First-principles data

We ran r2SCAN+U on VRb2OF4 (Pna21, No. 33) and found that its spontaneous magnetization is 0.089 T.

We ran r2SCAN+rVV10 with HSE06 band edges on Fm-3m KF(100) on P-4m2 AlGaAs2(001) [zincblende (100)] and found that its Ev(KF) - Ev(AlGaAs2) is -3.86 eV and its Ec(KF) - Ec(AlGaAs2) is 2.79 eV.